formula & method & rigidity modulus [GPa] & Young modulus [GPa] \\
\hline
Ni2In-type GaPtMn & DFT-r2SCAN & 48 & 129 \\